{"compound": "SrCa(O2)2", "space_group": "C2", "method": "r2SCAN, harmonic", "ratio of the lowest phonon gap's upper edge to its lower (1 if there is no gap) by r2SCAN": 1.86, "zero-point energy by r2SCAN [meV per atom]": 57.6, "vibrational entropy at 298 K by r2SCAN [J/(mol K)]": 133.8}
{"compound": "Au2PbBi", "space_group": "Amm2", "method": "r²SCAN", "energy above hull [meV/atom]": 19, "cohesive energy [eV/atom]": 3.04, "states at Fermi level [per eV per atom]": 0.42, "unenhanced Sommerfeld coefficient [mJ/(mol K²)]": 3.96, "density [g/cm³]": 13.83, "formation energy with spin-orbit coupling [eV/atom]": 0.003}
{"compound": "tetragonal Ba₂Au₄BiSb₃", "space_group": "No. 115", "method": "r2SCAN+rVV10", "energy above hull [meV/atom]": 9, "cohesive energy [eV/atom]": 3.71, "states at Fermi level [per eV per atom]": 0.40, "unenhanced Sommerfeld coefficient [mJ/(mol K²)]": 9.5, "density [g/cm³]": 10.12, "formation energy with spin-orbit coupling [eV/atom]": -0.644}
{"compound": "tetragonal Y₃Co₂In", "space_group": "No. 123", "method": "r²SCAN", "energy above hull [meV/atom]": 36, "cohesive energy [eV/atom]": 4.33, "states at Fermi level [per eV per atom]": 0.44, "unenhanced Sommerfeld coefficient [mJ/(mol K²)]": 6.30, "density [g/cm³]": 6.28}
{"compound": "melt-quenched amorphous 26.6Al₂O₃-73.4TeO₂ (mol%)", "method": "r2SCAN+rVV10", "remark": "a learned potential made the glass", "vibrational entropy at 300 K [k_B per atom]": 2.43, "zero-point energy [meV/atom]": 72.9}
{"compound": "orthorhombic CaYPdCu", "space_group": "No. 38", "method": "r²SCAN", "energy above hull [meV/atom]": 41, "cohesive energy [eV/atom]": 4.04, "states at Fermi level [per eV per atom]": 0.62, "unenhanced Sommerfeld coefficient [mJ/(mol K²)]": 5.80, "density [g/cm³]": 5.48}
{"compound": "rhombohedral PdAu₂", "space_group": "No. 166", "system": "(112̄0)-oriented surface, 8.5 Å film", "method": "PBEsol+DMFT", "remark": "doubtful: the k-mesh, or the interpolation on it, may be too coarse", "electronic heat capacity coefficient γ [mJ/(mol K²)]": 3.129}
{"compound": "tetragonal CaAgZn₃", "space_group": "No. 107", "method": "r²SCAN", "energy above hull [meV/atom]": 55, "cohesive energy [eV/atom]": 2.08, "states at Fermi level [per eV per atom]": 0.49, "unenhanced Sommerfeld coefficient [mJ/(mol K²)]": 5.75, "density [g/cm³]": 5.88}
{"compound": "rhombohedral Ti₂RuCoSb₂", "space_group": "No. 160", "method": "PBEsol+DMFT", "electronic heat capacity coefficient γ [mJ/(mol K²)]": 15.624}
{"compound": "rhombohedral CaBi(BO₃)₂", "space_group": "No. 148", "method": "r²SCAN", "vibrational entropy (50 K) [J/(mol K)]": 13, "vibrational entropy (100 K) [J/(mol K)]": 50, "vibrational entropy (200 K) [J/(mol K)]": 124, "vibrational entropy (298 K) [J/(mol K)]": 184, "vibrational entropy (600 K) [J/(mol K)]": 319, "vibrational entropy (1000 K) [J/(mol K)]": 435}
{"compound": "cubic MnPt₆Cu", "space_group": "No. 225", "method": "r²SCAN", "energy above hull [meV/atom]": 15, "cohesive energy [eV/atom]": 5.46, "states at Fermi level [per eV per atom]": 0.83, "unenhanced Sommerfeld coefficient [mJ/(mol K²)]": 15.68, "density [g/cm³]": 18.2, "formation energy with spin-orbit coupling [eV/atom]": -0.291}
{"compound": "B82-Zr₂Al", "space_group": "No. 194", "method": "r²SCAN", "energy above hull [meV/atom]": 11, "cohesive energy [eV/atom]": 5.38, "states at Fermi level [per eV per atom]": 0.84, "unenhanced Sommerfeld coefficient [mJ/(mol K²)]": 5.97, "density [g/cm³]": 5.64, "experiment": "Zr2Al (phase not stated): density = 5.654 g/cm³ (X-ray density)"}
{"compound": "orthorhombic VH", "space_group": "No. 66", "method": "PBEsol+DMFT", "electronic heat capacity coefficient γ [mJ/(mol K²)]": 1.892}
{"compound": "tetragonal VMoFe₂", "space_group": "No. 123", "method": "PBEsol+DMFT", "electronic heat capacity coefficient γ [mJ/(mol K²)]": 6.308}
{"compound": "chalcopyrite AgGaTe₂", "method": "PET-OMAD-S (machine-learned potential)", "mean linear thermal expansion coefficient at 300 K [10⁻⁶/K]": 8.902, "mean Grüneisen parameter at 300 K": 0.918, "heat capacity at constant pressure at 300 K [J/(mol K)]": 97.32, "entropy at 298.15 K [J/(mol K)]": 177.92, "experiment": "linear thermal expansion coefficient = 4.2 10⁻⁶/K, standard entropy = 186.8 J/(mol K) (298 K, EMF)"}
{"compound": "monoclinic Sr₆Ge₂ON", "space_group": "No. 14", "method": "r2SCAN+rVV10", "energy above hull [meV/atom]": 4, "cohesive energy [eV/atom]": 3.93, "states at Fermi level [per eV per atom]": 0.59, "unenhanced Sommerfeld coefficient [mJ/(mol K²)]": 13.9, "density [g/cm³]": 4.47}
{"compound": "tetragonal FeCo₃", "space_group": "No. 139", "method": "r²SCAN", "energy above hull [meV/atom]": 108, "cohesive energy [eV/atom]": 4.71, "states at Fermi level [per eV per atom]": 0.61, "unenhanced Sommerfeld coefficient [mJ/(mol K²)]": 5.76, "density [g/cm³]": 8.74}
{"compound": "AgCu2InS4", "space_group": "I-42m", "method": "PBEsol+DMFT", "electronic heat capacity coefficient γ [mJ/(mol K²)]": 17.824}
{"compound": "orthorhombic Sr₃GaAlSn₂", "space_group": "No. 44", "method": "r²SCAN", "energy above hull [meV/atom]": 0.0, "cohesive energy [eV/atom]": 3.29, "states at Fermi level [per eV per atom]": 0.28, "unenhanced Sommerfeld coefficient [mJ/(mol K²)]": 4.55, "density [g/cm³]": 4.51, "formation energy with spin-orbit coupling [eV/atom]": -0.672}
{"compound": "Mg7Bi5", "space_group": "C2/m", "method": "r2SCAN+rVV10", "energy above hull [meV/atom]": 85, "cohesive energy [eV/atom]": 2.34, "states at Fermi level [per eV per atom]": 0.13, "unenhanced Sommerfeld coefficient [mJ/(mol K²)]": 3.7, "density [g/cm³]": 5.97, "formation energy with spin-orbit coupling [eV/atom]": -0.200}
{"compound": "orthorhombic Cu₅AuZn₇", "space_group": "No. 44", "method": "r²SCAN", "energy above hull [meV/atom]": 65, "cohesive energy [eV/atom]": 2.62, "states at Fermi level [per eV per atom]": 0.25, "unenhanced Sommerfeld coefficient [mJ/(mol K²)]": 7.7, "density [g/cm³]": 9.16, "formation energy with spin-orbit coupling [eV/atom]": -0.070}
{"compound": "hexagonal U₂OsAl₃", "space_group": "No. 194", "method": "r²SCAN", "energy above hull [meV/atom]": 0.0, "cohesive energy [eV/atom]": 5.37, "states at Fermi level [per eV per atom]": 0.83, "unenhanced Sommerfeld coefficient [mJ/(mol K²)]": 11.76, "density [g/cm³]": 10.97, "formation energy with spin-orbit coupling [eV/atom]": -0.423, "experiment": "density = 11.65 g/cm³ (MgZn2 type (C14), X-ray density)"}
{"compound": "amorphous Hf42Si34Al24 oxide", "method": "r2SCAN+rVV10", "remark": "a learned potential made the glass", "vibrational entropy at 300 K [k_B per atom]": 2.00, "zero-point energy [meV/atom]": 85.4}
{"compound": "Zr2FeIn3", "space_group": "P63/mmc", "system": "on the lattice of Zr2FeAl3", "method": "PBEsol+DMFT", "electronic heat capacity coefficient γ [mJ/(mol K²)]": 22.230}